According to DFT-LDA, AuSnBi [F4̄3m, no. 216] has a density of states within about 0.2 eV of the Fermi level of 0.367 states/eV per atom and a mean Fermi velocity of 7.769 10⁵ m/s.